Crystal	Symmetry	System	Theory	Remark	Result	measured
BaSc2Si3O10	P21/m	-	r²SCAN	-	Cv(50 K) 35 J/(mol K); Cv(100 K) 102 J/(mol K); Cv(200 K) 206 J/(mol K); Cv(298 K) 269 J/(mol K); Cv(600 K) 350 J/(mol K); Cv(1000 K) 379 J/(mol K)	-
Sr5O(PO4)3	P63/m	-	r²SCAN	-	vibrational entropy S_vib at T = 50 K 40 J/(mol K); vibrational entropy S_vib at T = 100 K 136 J/(mol K); vibrational entropy S_vib at T = 200 K 313 J/(mol K); vibrational entropy S_vib at T = 298 K 449 J/(mol K); vibrational entropy S_vib at T = 600 K 748 J/(mol K); vibrational entropy S_vib at T = 1000 K 995 J/(mol K)	-
Ba2As2O7	P-1	-	a learned potential, harmonic, at constant volume, on a structure that the potential relaxed and DFT didn't	-	constant-volume heat capacity CV at 298 K (MLIP, harmonic approximation) 207 J/(mol K)	-
PbAcO	P4/nmm	-	r²SCAN+rVV10	-	energy above hull (E_hull) 0.0 meV per atom; cohesive energy Ec 5.60 eV per atom; Fermi-level density of states 0.20 per eV per atom; bare linear specific-heat coefficient γb 1.41 mJ/(mol K²); density ρ 9.61 g cm⁻³; E_form (SOC) -2.356 eV per atom	-
copper zinc chromium selenide CuZnCr4Se8	F-43m	-	r²SCAN	-	Cv(50 K) 91 J/(mol K); Cv(100 K) 214 J/(mol K); Cv(200 K) 304 J/(mol K); Cv(298 K) 328 J/(mol K); Cv(600 K) 343 J/(mol K); Cv(1000 K) 347 J/(mol K)	-
La3Fe2P2N3	I4/mmm	-	r²SCAN	-	energy above hull (E_hull) 0.0 meV per atom; cohesive energy Ec 5.49 eV per atom; Fermi-level density of states 0.18 per eV per atom; bare linear specific-heat coefficient γb 4.2 mJ/(mol K²); density ρ 6.83 g cm⁻³	-
scandium gold carbide Sc3AuC	Pm-3m	-	r²SCAN	-	energy above hull (E_hull) 39 meV per atom; cohesive energy Ec 5.35 eV per atom; Fermi-level density of states 0.55 per eV per atom; bare linear specific-heat coefficient γb 6.50 mJ/(mol K²); density ρ 6.39 g cm⁻³; E_form (SOC) -0.743 eV per atom	-
La3Pd4Zn4 intermetallic	Immm	-	r²SCAN	-	energy above hull (E_hull) 0.0 meV per atom; cohesive energy Ec 3.82 eV per atom; Fermi-level density of states 0.49 per eV per atom; bare linear specific-heat coefficient γb 12.6 mJ/(mol K²); density ρ 8.14 g cm⁻³	-
Sc2Pd2Al3	C2/m	-	r²SCAN	-	energy above hull (E_hull) 46 meV per atom; cohesive energy Ec 4.67 eV per atom; Fermi-level density of states 0.60 per eV per atom; bare linear specific-heat coefficient γb 9.94 mJ/(mol K²); density ρ 5.22 g cm⁻³	-
amorphous copper-hafnium (69 at.% Cu and 31 at.% Hf)	-	-	r²SCAN	a learned potential made the glass	DOS(EF) 0.56 per eV per atom; bare linear-in-T coefficient of the electronic specific heat 1.6 ×10⁻⁴ k_B/K per atom	-
Ti2MoNi	P4/mmm	-	PET-OMAD-S (machine-learned potential)	-	lowest Γ-point phonon frequency excluding acoustic modes (imaginary reported as negative) 139.4 1/cm; direction-averaged CLTE at 300 K 8.916 ppm/°C; α⊥c(300 K) 12.48 ppm/°C; linear thermal expansion coefficient parallel to the c axis at 300 K 1.784 ppm/°C; Grüneisen coefficient at a temperature of 300 K 1.593; constant-pressure heat capacity at 300 K 94.00 J/(mol K)	-
lanthanum silicide La3Si5	P-62c	-	r²SCAN	-	energy above hull (E_hull) 0.0 meV per atom; cohesive energy Ec 5.14 eV per atom; Fermi-level density of states 0.35 per eV per atom; bare linear specific-heat coefficient γb 6.56 mJ/(mol K²); density ρ 4.90 g cm⁻³	-
MnCoSi2	C2/m	-	PBEsol+DMFT	-	Sommerfeld coefficient γ 2.824 mJ/(mol K²)	-
cesium bismuth zinc telluride CsBiZnTe3	Cmcm	-	r²SCAN+rVV10	-	Cv(50 K) 91.8 J/(mol K); Cv(100 K) 129.0 J/(mol K); Cv(200 K) 144.0 J/(mol K); Cv(298 K) 147.0 J/(mol K); Cv(600 K) 148.8 J/(mol K); Cv(1000 K) 149.4 J/(mol K)	-
MgCo3Al2 intermetallic	P4/mmm	(110) surface plane, 6.1 Å film	PBEsol+DMFT	-	Sommerfeld coefficient γ 38.004 mJ/(mol K²)	-
ZrNb14W intermetallic	Cmmm	-	r²SCAN	-	energy above hull (E_hull) 41 meV per atom; cohesive energy Ec 6.45 eV per atom; Fermi-level density of states 1.36 per eV per atom; bare linear specific-heat coefficient γb 51.2 mJ/(mol K²); density ρ 9.04 g cm⁻³; E_form (SOC) 0.030 eV per atom	-
mercury cobalt sulfide HgCoS2	P63/mmc	on the lattice of AuCoS2	PBEsol+DMFT	-	Sommerfeld coefficient γ 7.404 mJ/(mol K²)	-
Ba3CoN2F	P4/mmm	-	r²SCAN	-	energy above hull (E_hull) 84 meV per atom; cohesive energy Ec 4.32 eV per atom; Fermi-level density of states 0.32 per eV per atom; bare linear specific-heat coefficient γb 5.25 mJ/(mol K²); density ρ 5.74 g cm⁻³	-
indium tin selenide In2SnSe	I-42d	-	r²SCAN+rVV10	-	Cv(50 K) 47.2 J/(mol K); Cv(100 K) 77.2 J/(mol K); Cv(200 K) 92.8 J/(mol K); Cv(298 K) 96.4 J/(mol K); Cv(600 K) 98.8 J/(mol K); Cv(1000 K) 99.6 J/(mol K)	-
In-substituted Au5Sn (1 of 4 Sn sites)	-	-	r²SCAN	-	(V_compound − V_elements)/V_elements -4.38 %; heat of formation -0.0445 eV/atom; ΔE vs. competing phases 0.0276 eV/atom	-
rock-salt ScS	Fm-3m	-	PET-OMAD-S (machine-learned potential)	-	direction-averaged CLTE at 300 K 10.52 ppm/°C; Grüneisen coefficient at a temperature of 300 K 1.532; constant-pressure heat capacity at 300 K 45.00 J/(mol K); entropy at 298.15 K 49.54 J/(mol K)	-
SrY8 intermetallic	Fmmm	-	r²SCAN	-	energy above hull (E_hull) 115 meV per atom; cohesive energy Ec 3.75 eV per atom; Fermi-level density of states 1.06 per eV per atom; bare linear specific-heat coefficient γb 22.50 mJ/(mol K²); density ρ 4.18 g cm⁻³	-
Ba2AgIn3 intermetallic	Cm	-	r²SCAN	-	energy above hull (E_hull) 32 meV per atom; cohesive energy Ec 2.89 eV per atom; Fermi-level density of states 0.62 per eV per atom; bare linear specific-heat coefficient γb 8.76 mJ/(mol K²); density ρ 6.34 g cm⁻³	-
magnesium palladium telluride Mg2Pd5Te	Pbam	-	r²SCAN	-	energy above hull (E_hull) 16 meV per atom; cohesive energy Ec 3.83 eV per atom; Fermi-level density of states 0.44 per eV per atom; bare linear specific-heat coefficient γb 8.24 mJ/(mol K²); density ρ 9.07 g cm⁻³; E_form (SOC) -0.546 eV per atom	-
SrRhAl9 intermetallic	P63/mmc	-	r²SCAN	-	energy above hull (E_hull) 4 meV per atom; cohesive energy Ec 3.97 eV per atom; Fermi-level density of states 0.36 per eV per atom; bare linear specific-heat coefficient γb 9.3 mJ/(mol K²); density ρ 3.54 g cm⁻³	-
chalcopyrite CuBS2	-	-	r²SCAN	-	V(300 K) 14.24 Å3/atom; density at 300 K 4.04 g cm⁻³; bulk modulus without zero-point or thermal effects 123 GPa; bulk modulus of elasticity at 0 K 119 GPa; bulk modulus of elasticity at 300 K 117 GPa; Cp(300 K) 79.2 J/(mol K)	-
scandium cobalt telluride Sc4CoTe	P21/m	-	r²SCAN	-	energy above hull (E_hull) 61 meV per atom; cohesive energy Ec 4.36 eV per atom; Fermi-level density of states 0.53 per eV per atom; bare linear specific-heat coefficient γb 7.50 mJ/(mol K²); density ρ 4.76 g cm⁻³; E_form (SOC) -0.503 eV per atom	-
sodium lithium hydride NaLi3H4	Pm-3m	-	GGA-PBEsol	doubtful	direction-averaged CLTE at 300 K 38.31 ppm/°C; Grüneisen coefficient at a temperature of 300 K 1.377; constant-pressure heat capacity at 300 K 131.68 J/(mol K); entropy at 298.15 K 106.00 J/(mol K)	-
cadmium vanadium oxide CdV2O6	C2/m	-	r²SCAN	-	Cv(50 K) 32.4 J/(mol K); Cv(100 K) 75.6 J/(mol K); Cv(200 K) 133.2 J/(mol K); Cv(298 K) 164.7 J/(mol K); Cv(600 K) 203.4 J/(mol K); Cv(1000 K) 216.0 J/(mol K)	-
PbSiS2Se2	C2	-	PET-OMAD-S (machine-learned potential)	-	lowest Γ-point phonon frequency excluding acoustic modes (imaginary reported as negative) 40.28 1/cm; direction-averaged CLTE at 300 K 5.984 ppm/°C; Grüneisen coefficient at a temperature of 300 K 0.129; constant-pressure heat capacity at 300 K 135.78 J/(mol K); entropy at 298.15 K 226.50 J/(mol K)	-
LaAu5 intermetallic	F-43m	-	r²SCAN	-	energy above hull (E_hull) 25 meV per atom; cohesive energy Ec 4.04 eV per atom; Fermi-level density of states 0.51 per eV per atom; bare linear specific-heat coefficient γb 7.14 mJ/(mol K²); density ρ 15.25 g cm⁻³; E_form (SOC) -0.542 eV per atom	-
manganese silicide Mn5Si3	I4/mcm	-	r²SCAN	-	energy above hull (E_hull) 61 meV per atom; cohesive energy Ec 4.09 eV per atom; Fermi-level density of states 0.47 per eV per atom; bare linear specific-heat coefficient γb 8.80 mJ/(mol K²); density ρ 5.91 g cm⁻³	Mn5Si3 (P63/mcm): density = 6.02 g/cm³ (X-ray)